## orthorhombic Mo4W3 (Fmmm, #69)
CHGNet 0.3.0 (machine-learned potential) results
unit cell volume (Z = 4): 449.8 Å³